{"formula": "intermetallic CdPdAu6", "sg": "No. 139", "xc": "HSE06", "cell volume [Å³]": 279.7, "number of atoms in the cell": 16}